Calculated properties

| Crystal | Symmetry | Case | Theory | HSE06 energy gap E_g of the underlying band structure (overlap taken as negative) [eV] |
|---|---|---|---|---|
| AuCl3Cs3Rb | Pm-3m | temperature: 600, bands: hse06, doping: 21 | r²SCAN's bands fitted to HSE06's (without spin-orbit coupling) | 3.48 |